DFT results

When Hf3Sn [P63/mmc] is calculated with DFT (r2SCAN), the density of states within about 0.2 eV of the Fermi level is 0.686 states/eV per atom. We ran DFT (r2SCAN) on MnPd2Li [Fm-3m] and found that its density of states within about 0.2 eV of the Fermi level is 0.221 states/eV per atom, its mean Fermi velocity is 9.181 10⁵ m/s, its spin polarisation near the Fermi level is -4.65 % and its largest spin moment on one atom is 4.050 μB. When MnCd3O4 [Pmmm] (on the lattice of MgCd3O4) is calculated with AM05, the density of states within about 0.2 eV of the Fermi level is 0.145 states/eV per atom, the spin polarisation near the Fermi level is 85.46 % and the largest spin moment on one atom is 4.359 μB. We ran DFT (PBEsol) on MgLa2CoAu [P4/mmm] and found that its density of states within about 0.2 eV of the Fermi level is 0.618 states/eV per atom. We ran hybrid DFT (HSE06) on TiMo2Si2C5 [R3m] (-1% biaxial strain in the (0001) plane) and found that its density of states within about 0.2 eV of the Fermi level is 0.346 states/eV per atom, its energy relative to the unstrained cell is 3.079 meV/atom and its mean in-plane stress, positive in tension is -4.165 GPa. When TaAu [Pmmn] is calculated with DFT (r2SCAN), the density of states within about 0.2 eV of the Fermi level is 0.443 states/eV per atom, the mean Fermi velocity is 4.704 10⁵ m/s, the Drude plasma energy (mean over directions) is 4.349 eV and the resistivity times mean free path, ρλ (mean over directions) is 14.47 10⁻¹⁶ Ω m². When ScIrCo4 [F-43m] is calculated with DFT (PBEsol), the density of states within about 0.2 eV of the Fermi level is 1.003 states/eV per atom, the spin polarisation near the Fermi level is -64.46 %, the shear modulus (Hill average) is 94.01 GPa, the Young's modulus (Hill average) is 246.2 GPa, the elastic constant C11 is 323.4 GPa and the elastic constant C12 is 161.5 GPa. We ran DFT (r2SCAN) on FePd2Ga [P4/mmm] and found that its density of states within about 0.2 eV of the Fermi level is 0.746 states/eV per atom, its mean Fermi velocity is 2.695 10⁵ m/s, its spin polarisation near the Fermi level is -69.19 %, its largest spin moment on one atom is 3.216 μB and its orbital moment of the most magnetic element is 0.043 μB.